Simulation summary

At the MACE-MPA-0 (machine-learned potential) level, Bi2Br9Cs3 perovskite shows a volume of the conventional unit cell (14 atoms) of 589.6 Å³.